GGA-PBEsol run on hcp magnesium metal in P6_3/mmc, hexagonal, P = 0.5 GPa finished: bulk modulus K = 40 GPa; vs expt.: Mg (hcp, P63/mmc) at ambient pressure: bulk modulus 35 GPa (298 K)
MACE-MPA-0 (machine-learned potential) run on Ti3CN2 in P2_1/m, monoclinic finished: bulk modulus K = 276 GPa
GGA-PBEsol run on CsO3Br in R3m, rhombohedral finished: bulk modulus K = 18 GPa
GGA-PBEsol run on AlBN2 in P-4m2 finished: bulk modulus K = 267 GPa
GGA-PBEsol run on iridium dioxide in P4_2/mnm, tetragonal finished: bulk modulus K = 301 GPa
r2SCAN+rVV10 run on AuSbTe in P6_3mc, hexagonal, spin-paired calculation finished: bulk modulus K = 74 GPa
GGA-PBEsol run on CsRbBr2 in P4/mmm finished: bulk modulus K = 13 GPa
LDA run on GaAl2P2As in I-4m2, tetragonal finished: bulk modulus K = 85 GPa
PET-OMAD-S (machine-learned potential) run on alpha-nickel monosulfide in P6_3/mmc, hexagonal finished: bulk modulus K = 145 GPa; vs expt.: bulk modulus 156 GPa (NiAs type, isothermal, powder XRD)
r²SCAN run on AlB2-type TiB2 in P6/mmm finished: bulk modulus K = 261 GPa; vs expt.: bulk modulus 244 GPa
PET-MAD-S 1.6 (machine-learned potential) run on ordered Ta0.5Nb0.5Si in P-6m2, hexagonal (remark: doubtful: the cell is unstable against strain in DFT) finished: bulk modulus K = 115 GPa
GFN1-xTB (tight binding) run on ordered AlAs0.5P0.5 in R3m, rhombohedral, superlattice with a 1 + 1 repeat finished: bulk modulus K = 69 GPa